With r²SCAN, we obtain for Zn on In's site next to a vacancy of In in bixbyite In2O3 (Ia-3) (remark: the host may rearrange around Zn_In–v_In(+1); the host may rearrange around Zn_In–v_In(0)) a (+1/0) charge transition level above the VBM of 0.26 eV.
With r²SCAN, we obtain for Sc3SnB(111) surface (Pm-3m) (outermost layer B, subsurface Sc3Sn and, on the other side, outermost layer Sc3Sn, subsurface B) a mean E_surf of 1.96 J/m^2 and an azimuthally averaged mean surface stress (tensile > 0) of 0.9 N/m.
Calculations on Zr2Sn3Se10 (C2/m) (+0.8% axial strain in the [010] direction) with rev-vdW-DF2 yield a total energy per atom referenced to zero strain of 0.475 meV atom⁻¹ and a uniaxial stress (tension positive) of 0.737 GPa.
With r²SCAN, we obtain for LaMgPt2Ga2 (P-3m1) a La 5d orbital occupancy per atom of 2.0, an E_F-referenced center of mass of the occupied La 5d partial DOS of -2.62 eV, a La 4f orbital occupancy per atom of 0.2, an E_F-referenced center of mass of the occupied La 4f partial DOS of -1.88 eV, a Pt 5d orbital occupancy per atom of 9.0 and an E_F-referenced center of mass of the occupied Pt 5d partial DOS of -3.58 eV.
Calculations on CoGe2F6 (C2/c) with r²SCAN+U yield a F 2p orbital occupancy per atom of 5.6 and an occupied F 2p band center relative to the valence band maximum of -4.01 eV.
With r²SCAN+SOC, we obtain for AgHg2InS4 (I-42m) (remark: The undoped crystal's own electrons and holes change the coefficient by 10 μV/K or more up to 10¹⁹ per cm³ at 600 K and up to 10²⁰ at 900 K, and the second set's often at heavier doping and lower temperature too. Those values, of which some even have their sign reversed, hang on the gap, and on giving electrons and holes the same relaxation time. r2SCAN usually makes a gap too narrow. HSE06 gives these bands a gap of 0.90 eV) an intrinsic Seebeck coefficient along the a axis at 300 K of -352 μV/K, an intrinsic Seebeck coefficient along the a axis at 600 K of -173 μV/K, an intrinsic Seebeck coefficient along the a axis at 900 K of -122 μV/K, a thermoelectric power of the undoped crystal parallel to the c axis at 300 K of -315 μV/K, a thermoelectric power of the undoped crystal parallel to the c axis at 600 K of -168 μV/K and a thermoelectric power of the undoped crystal parallel to the c axis at 900 K of -118 μV/K.
With r²SCAN, we obtain for Pd6PtZn (P4/mmm) an imaginary part of the interband dielectric function at 3 eV of 11 and an imaginary part of the interband dielectric function at 5 eV of 5.1.
With r²SCAN+rVV10, we obtain for MnTaNb2S6 (P1) a density of 5.51 g/cm3, an E_compound − E_competing phases of 108 meV atom⁻¹, a crystal binding energy relative to isolated atoms of 5.60 eV atom⁻¹ and a total density of states (TDOS) at E_F of 0.20 per eV per atom.
With r²SCAN, we obtain for ordered Ba0.5Sr0.5Pd2 (F-43m) a small-sphere absorption in water over the 400–700 nm range of 17 μm²/μm³ and a small-sphere absorption in water over the 700–1350 nm range of 3.9 μm²/μm³.
With HSE06, we obtain for AuCu5Sn6(11-20) surface (R-3) (7.2 Å slab) (remark: doubtful) a DOS within ~0.2 eV of E_F of 0.533 states/eV per atom.
With r²SCAN, we obtain for GaNbO4 (Cmmm) a net spin moment of 0.00 μB/atom.
With r²SCAN+rVV10, we obtain for BaLa3S4 (P6_3/mmc) a compression modulus of 74 GPa.
With HSE06, we obtain for F at the S position (FS) in NaS2 (I-42d) (Wyckoff position 16e at (0.03, 0.25, 0.3)) (remark: further charges may be stable) a (+1/0) charge transition level above the VBM of 0.02 eV, a (+1/0) charge transition level below the CBM of 3.07 eV, a (0/-1) charge transition level above the VBM of 1.31 eV and a (0/-1) charge transition level below the CBM of 1.78 eV.
With r²SCAN, we obtain for ordered Hf0.5Zr0.5Au3 (Pmm2) an imaginary part of the interband dielectric function at 3 eV of 11 and an imaginary part of the interband dielectric function at 5 eV of 13.
Calculations on PtSe2 on WSi2N4 with HSE06 with r²SCAN's spin-orbit shift yield a calculated band gap E_g of WSi2N4 of 2.73 eV and a calculated band gap E_g of PtSe2 of 1.74 eV.
Calculations on BaMg9Zn2 (I4_1/amd) with r²SCAN yield an average Bader charge of Ba of 1.08 e, an average Bader charge of Mg of 0.75 e and an average Bader charge of Zn of -3.90 e.
With r²SCAN, we obtain for CoRuIr2 (I4/mmm) a reflectance at a wavelength of 450 nm of 75 %, a reflectance at a wavelength of 550 nm of 72 %, a reflectance at a wavelength of 633 nm of 71 % and a reflectance at a wavelength of 650 nm of 71 %.
With r²SCAN+rVV10, we obtain for a face-centered cubic Ag(110)/orthorhombic Te2SO7(010) junction, fit 2 (remark: this method failed a lab check: work of separation) a work per unit area to separate the interface into two free surfaces of 0.220 J/m^2.
With r²SCAN+rVV10, we obtain for Cs2P3(001) surface (Fmmm) (outermost layer a half-occupied layer of Cs, subsurface P) (remark: The ionisation energy lies outside the usual range, so it may be wrong) a surface formation energy of 0.32 J/m^2.
Calculations on Sc3Zr3FeSb2 (P-62m) with r²SCAN yield an avg. Im ε_inter for λ from 800 to 2500 nm of 33.
With r²SCAN, we obtain for Hf3PtCu2 (P-3m1) a g(E_F) of 0.84 per eV per atom.
Calculations on La4SiAsSe2 (P2/m) with r²SCAN+rVV10 yield a plasma energy ħω_p of 3.29 eV, a Fermi-surface rms average of v_F of 6.67 ×10⁵ m/s, a ρ_0λ product of 30.5 ×10⁻¹⁶ Ω m², a lowest plasma frequency ω_p of 3.25 eV, a largest intraband plasma frequency of 3.32 eV and a product of bulk resistivity and mean free path (ρ_0λ) along the optimal axis of 29.9 ×10⁻¹⁶ Ω m².
Calculations on CsRbH2S2 (Pm) (+1.5% (100) biaxial strain) with PET-OMat-S (machine-learned potential) yield a wavenumber of the lowest-lying optical phonon at the Brillouin zone centre (negative if imaginary) of 35.26 cm-1.
Calculations on Zr3AgC (Cmcm) with r²SCAN yield an E_form of -0.48 eV atom⁻¹.
Calculations on a cubic Laves phase ScNi2(100)/tetragonal Ba2ZrO4(001) junction with r²SCAN+rVV10 (remark: this method failed a lab check: work of separation) yield a work per unit area to separate the interface into two free surfaces of 1.57 J/m^2.
Calculations on CaCu2In9 (I4_1/amd) with r²SCAN yield a hyperbolic spectral bandwidth Δ(ħω) of 0.00 eV and an avg. Im ε_inter for λ from 800 to 2500 nm of 92.
Calculations on the interface of La0.5Y0.5AlO3 with LaAl0.75Sc0.25O3 on a (001) LaAl0.75Sc0.25O3 substrate with a dielectric-dependent hybrid+SOC (remark: this method failed a lab check: barrier for electrons) yield a conduction-band edge of LaAl0.75Sc0.25O3 above that of La0.5Y0.5AlO3 of -0.465 eV.
With r²SCAN+rVV10, we obtain for C6H6CeNO8S (P-1) a stiffness matrix element C24 of 0.5 GPa, a stiffness matrix element C25 of 3.3 GPa, a stiffness matrix element C26 of -3.6 GPa, a stiffness matrix element C34 of -1.9 GPa, a stiffness matrix element C35 of 21.7 GPa and a stiffness matrix element C36 of -1.1 GPa.
With r²SCAN+rVV10, we obtain for Cd(0001) on Si2N2O(010) (sinoite structure) (remark: this method failed its lab check) a reversible work per unit area to separate the interface into two free surfaces of 0.86 J/m^2, a W_ad (capped at 2γ_metal) of 0.86 J/m^2 and an equilibrium contact angle of 28 °.
Calculations on an O self-interstitial (O_{i}) in Zr(PO4)F (C2/c) with r²SCAN with HSE06 band edges yield a number of unpaired electrons in the +1 charge state of 1, a number of unpaired electrons in the 0 charge state of 0.00, a number of unpaired electrons in the -1 charge state of 1 and a number of unpaired electrons in the -2 charge state of 0.00.
With r²SCAN+rVV10 with HSE06 band edges, we obtain for the Te vacancy (VTe) in 2H-WTe2 (P6_3/mmc) (under the most favorable growth conditions for the defect) a formation energy (charge 0, Fermi level at VBM) of 2.76 eV, a formation energy (charge -1, Fermi level at VBM) of 3.81 eV and a formation energy (charge -2, Fermi level at VBM) of 5.27 eV.
Calculations on AlB2-type MoB2 with PBEsol+DMFT yield a highest long-lived on-site d-electron moment in the paramagnetic (PM) phase of 0.157 μ_B, a maximum instantaneous local moment of a d shell of 1.745 μ_B and a quasiparticle mass renormalization of 1.139.